Compound & Symmetry & Theory & Calculated onset above band gap [eV] & Onset of direct absorption at 10 per μm [eV] & Direct absorption at 589 nm [per μm] & Efficiency of an ideal solar cell 0.5 μm thick by direct absorption [%] \\
\hline
Ag$_{3}$Ru(NH$_{3}$)$_{6}$(CN)$_{6}$·2H$_{2}$O & P$\bar{1}$, #2 & r2SCAN+rVV10 shifted to the HSE06 gap & 2.32 & 4.76 & 0.00 & 1.6 \\
BiHgITe & P3m1, #156 & r2SCAN+rVV10 shifted to the HSE06 gap & 0.20 & 2.21 & 5.5 & 25.2 \\